Ca(VO)<sub>2</sub>(PO<sub>4</sub>)<sub>2</sub>·4H<sub>2</sub>O (#1) | r²SCAN+U | B/G ratio 2.08 | longitudinal sound velocity v<sub>L</sub> 6.88 km/s | shear sound velocity 3.72 km/s | average speed of sound 4.15 km/s | Debye temperature θ<sub>D</sub> 587 K | glass limit of κ<sub>lat</sub> 1.8 W/(m K)
Sc5Bi3 (P63/mcm) | r²SCAN (remark: metallic, and in good metals electrons carry most of the heat) | B/G ratio 1.92 | longitudinal sound velocity v<sub>L</sub> 4.06 km/s | shear sound velocity 2.26 km/s | average speed of sound 2.51 km/s | Debye temperature θ<sub>D</sub> 258 K | glass limit of κ<sub>lat</sub> 0.57 W/(m K)
In3AsTeSe2 (Cm) | r²SCAN+rVV10 | B/G ratio 1.88 | longitudinal sound velocity v<sub>L</sub> 3.17 km/s | shear sound velocity 1.77 km/s | average speed of sound 1.97 km/s | Debye temperature θ<sub>D</sub> 187 K | glass limit of κ<sub>lat</sub> 0.38 W/(m K)
CsCd<sub>4</sub>P<sub>3</sub> (#123) | r²SCAN+rVV10 | B/G ratio 1.80 | longitudinal sound velocity v<sub>L</sub> 3.39 km/s | shear sound velocity 1.92 km/s | average speed of sound 2.13 km/s | Debye temperature θ<sub>D</sub> 215 K | glass limit of κ<sub>lat</sub> 0.46 W/(m K)
GdY<sub>3</sub>(PO<sub>4</sub>)<sub>4</sub> (#8) | r²SCAN | B/G ratio 2.35 | longitudinal sound velocity v<sub>L</sub> 7.10 km/s | shear sound velocity 3.70 km/s | average speed of sound 4.14 km/s | Debye temperature θ<sub>D</sub> 537 K | glass limit of κ<sub>lat</sub> 1.5 W/(m K)
SrRu<sub>2</sub>Ga<sub>3</sub> (#63) | r²SCAN (remark: metallic, and in good metals electrons carry most of the heat) | B/G ratio 2.70 | longitudinal sound velocity v<sub>L</sub> 4.56 km/s | shear sound velocity 2.27 km/s | average speed of sound 2.55 km/s | Debye temperature θ<sub>D</sub> 285 K | glass limit of κ<sub>lat</sub> 0.72 W/(m K)
W<sub>2</sub>FePt (#123) | r²SCAN (remark: metallic, and in good metals electrons carry most of the heat) | B/G ratio 2.21 | longitudinal sound velocity v<sub>L</sub> 4.97 km/s | shear sound velocity 2.64 km/s | average speed of sound 2.95 km/s | Debye temperature θ<sub>D</sub> 359 K | glass limit of κ<sub>lat</sub> 0.96 W/(m K)
VCr<sub>2</sub>Rh<sub>5</sub> (#139) | r²SCAN (remark: metallic, and in good metals electrons carry most of the heat) | B/G ratio 1.78 | longitudinal sound velocity v<sub>L</sub> 6.07 km/s | shear sound velocity 3.44 km/s | average speed of sound 3.83 km/s | Debye temperature θ<sub>D</sub> 478 K | glass limit of κ<sub>lat</sub> 1.3 W/(m K)